{"compound": "cubic EuF2", "method": "DFT (r2SCAN)", "μ_spin(Eu) [Bohr magnetons]": 6.76}